Simulation summary

AgGa9Al2 in C2/m by DFT (r2SCAN) => plasma frequency ω_p 8.40 eV, RMS Fermi velocity 12.4 ×10⁵ m/s, ρ·λ 9.13 ×10⁻¹⁶ Ω m², ħω_p,min 7.28 eV, highest plasma frequency ω_p in any direction 8.97 eV, ρλ product along the best axis 8.01 ×10⁻¹⁶ Ω m²
Sc2AgZn3 in Fmmm by DFT (r2SCAN) => plasma frequency ω_p 4.70 eV, RMS Fermi velocity 5.46 ×10⁵ m/s, ρ·λ 12.8 ×10⁻¹⁶ Ω m², ħω_p,min 3.86 eV, highest plasma frequency ω_p in any direction 5.99 eV, ρλ product along the best axis 8.29 ×10⁻¹⁶ Ω m²
LaPd6Sb3 in P1 by DFT (r2SCAN) => plasma frequency ω_p 2.81 eV, RMS Fermi velocity 3.59 ×10⁵ m/s, ρ·λ 23.9 ×10⁻¹⁶ Ω m², ħω_p,min 2.40 eV, highest plasma frequency ω_p in any direction 3.22 eV, ρλ product along the best axis 18.7 ×10⁻¹⁶ Ω m²
Zr2S3 in R-3 by DFT (r2SCAN) => plasma frequency ω_p 2.92 eV, RMS Fermi velocity 4.23 ×10⁵ m/s, ρ·λ 25.1 ×10⁻¹⁶ Ω m², ħω_p,min 1.47 eV, highest plasma frequency ω_p in any direction 3.42 eV, ρλ product along the best axis 18.4 ×10⁻¹⁶ Ω m²
Ni2AuAl3 in P4/mmm by DFT (r2SCAN) => plasma frequency ω_p 6.93 eV, RMS Fermi velocity 9.19 ×10⁵ m/s, ρ·λ 9.58 ×10⁻¹⁶ Ω m², ħω_p,min 6.75 eV, highest plasma frequency ω_p in any direction 7.02 eV, ρλ product along the best axis 9.34 ×10⁻¹⁶ Ω m²
La2B3C2 in P2/m by DFT (r2SCAN) => plasma frequency ω_p 3.64 eV, RMS Fermi velocity 4.59 ×10⁵ m/s, ρ·λ 18.9 ×10⁻¹⁶ Ω m², ħω_p,min 2.67 eV, highest plasma frequency ω_p in any direction 5.02 eV, ρλ product along the best axis 10.7 ×10⁻¹⁶ Ω m²
Mg4In5Al in P4/m by DFT (r2SCAN) => plasma frequency ω_p 7.80 eV, RMS Fermi velocity 11.8 ×10⁵ m/s, ρ·λ 10.1 ×10⁻¹⁶ Ω m²
TiPd3Zn in C2/c by DFT (r2SCAN) => plasma frequency ω_p 3.22 eV, RMS Fermi velocity 3.61 ×10⁵ m/s, ρ·λ 18.5 ×10⁻¹⁶ Ω m², ħω_p,min 2.50 eV, highest plasma frequency ω_p in any direction 3.91 eV, ρλ product along the best axis 13.2 ×10⁻¹⁶ Ω m²
VCrGeC in P-3m1 by DFT (r2SCAN) => plasma frequency ω_p 3.15 eV, RMS Fermi velocity 3.07 ×10⁵ m/s, ρ·λ 17.7 ×10⁻¹⁶ Ω m², ħω_p,min 1.87 eV, highest plasma frequency ω_p in any direction 3.63 eV, ρλ product along the best axis 13.2 ×10⁻¹⁶ Ω m²
Ba2Ag15Ga2 in R-3m by DFT (r2SCAN) => plasma frequency ω_p 4.00 eV, RMS Fermi velocity 5.75 ×10⁵ m/s, ρ·λ 19.2 ×10⁻¹⁶ Ω m², ħω_p,min 3.59 eV, highest plasma frequency ω_p in any direction 4.71 eV, ρλ product along the best axis 14.5 ×10⁻¹⁶ Ω m²
AgGaAl4 in P21/m by DFT (r2SCAN) => plasma frequency ω_p 8.13 eV, RMS Fermi velocity 10.8 ×10⁵ m/s, ρ·λ 8.70 ×10⁻¹⁶ Ω m², ħω_p,min 7.55 eV, highest plasma frequency ω_p in any direction 8.46 eV, ρλ product along the best axis 8.07 ×10⁻¹⁶ Ω m²
Ag2Au3 in C2/m by DFT (r2SCAN) => plasma frequency ω_p 8.12 eV, RMS Fermi velocity 13.0 ×10⁵ m/s, ρ·λ 9.95 ×10⁻¹⁶ Ω m², ħω_p,min 7.79 eV, highest plasma frequency ω_p in any direction 8.43 eV, ρλ product along the best axis 9.03 ×10⁻¹⁶ Ω m²